## W2IrCo [I4/mmm]
GGA-PBEsol results
orientationally averaged ρλ figure of merit: 8.052 10⁻¹⁶ Ω m²
in-plane ρ_0 × λ (⊥ c): 7.602 10⁻¹⁶ Ω m²
ρ_0 × λ (∥ c): 9.132 10⁻¹⁶ Ω m²
polycrystalline Poisson's ratio ν (Hill average): 0.288
longitudinal sound velocity v_l (polycrystalline): 5.454 km/s
isotropic aggregate V_S: 2.975 km/s

## TmPO4 [No. 141], (100) surface
r2SCAN+rVV10 results
remark: 4f levels left out
surface ionization energy: 7.68 eV